| formula | symmetry | functional | remark | result |
|---|---|---|---|---|
| TaNbO$_5$ | #6 | CHGNet 0.3.0 (machine-learned potential) | doubtful | cell volume V 99.92 Å³; number of formula units Z 1 |
| Ga$_2$B$_3$N$_4$As | #44 | LDA | - | cell volume V 184.7 Å³; number of atoms in the cell 20 |
| LaCuGe$_2$Si | #107 | PBEsol | - | cell volume V 184.8 Å³; number of formula units Z 2; volume per atom 18.48 Å³ |
| CdZrF$_6$ | #166 | SevenNet-l3i5 (machine-learned potential) | - | cell volume V (hexagonal axes, 24 atoms) 242.2 Å³ |
| LiCaAl | #74 | r2SCAN | - | cell volume V (12 atoms) 276.0 Å³; volume per atom 23.00 Å³ |
| γ-CuI | #216 | PET-OMAD-S (machine-learned potential) | - | cell volume V (Z = 4) 211.3 Å³; volume per atom 26.42 Å³ |
| RbKCl2F2 | Cmcm | r2SCAN+rVV10 | - | cell volume V (24 atoms) 544.5 Å³; volume per atom 22.69 Å³ |
| HfTi$_2$N$_3$ | #62 | r2SCAN | - | cell volume V 247.2 Å³; number of atoms in the cell 24; volume per atom 10.30 Å³ |
| TaNbN | #8 | PBEsol | - | cell volume V (Z = 6) 236.6 Å³; volume per atom 13.15 Å³ |
| Sc$_7$Hf$_{16}$VN$_{16}$ | #69 | r2SCAN | - | cell volume V 2219 Å³; number of formula units Z 4 |
| FeMg3S8 | R-3 | PBEsol | - | cell volume V (hexagonal axes) 605.1 Å³; number of formula units Z 3 |
| rutile TiO2 | P42/mnm | GFN1-xTB (tight binding) | - | cell volume V (Z = 2) 55.61 Å³; volume per atom 9.268 Å³ |
| PtPd$_6$Ag | #123 | PET-OMat-S (machine-learned potential) | - | cell volume V 124.7 Å³; number of formula units Z 1; volume per atom 15.59 Å³ |
| ZrFeBC | #129 | r2SCAN | - | cell volume V (8 atoms) 86.64 Å³; volume per atom 10.83 Å³ |
| AgCuZnSiTe$_4$ | #82 | HSE06 | - | cell volume V (16 atoms) 456.7 Å³ |
| BaNbNO$_2$ | #99 | vdW-DF3-opt1 | - | cell volume V 71.59 Å³; number of formula units Z 1 |
| calcite-type SrCO3 | R-3c | HSE06 | - | cell volume V (hexagonal axes) 434.7 Å³; number of atoms in the cell 30 |
| Co$_2$As$_2$O$_7$ | #9 | r2SCAN+U | - | cell volume V 533.7 Å³; number of atoms in the cell 44 |
| Li$_7$O$_2$ | #139 | r2SCAN | - | cell volume V 264.1 Å³; number of formula units Z 2 |
| AgAl2AsSe2 | I-4m2 | r2SCAN+SOC | - | cell volume V 289.0 Å³; number of atoms in the cell 12 |
| BaMnAs2O8 | C2/m | r2SCAN | - | cell volume V (24 atoms) 335.3 Å³; volume per atom 13.97 Å³ |
| CsCuSnSe$_3$ | #15 | r2SCAN+rVV10 | - | cell volume V 2884 Å³; number of formula units Z 16 |
| DyY$_3$S$_6$ | #11 | r2SCAN+rVV10 | - | cell volume V 426.8 Å³; number of formula units Z 2 |
| Ga2PAs | P3m1 | r2SCAN+D4 | - | cell volume V 84.91 Å³; number of formula units Z 1 |